First-principles data

formula; space group; functional; result
Te3SeO8; P-1, triclinic; r2SCAN+rVV10; "averaged Te self-IFC 366 N/m; averaged Se self-IFC 516 N/m; averaged O self-IFC 202 N/m"
Cd2Sn2Sb3As; C2, monoclinic; r2SCAN+rVV10; "averaged Cd self-IFC 81 N/m; averaged Sn self-IFC 140 N/m; averaged Sb self-IFC 126 N/m; averaged As self-IFC 134 N/m"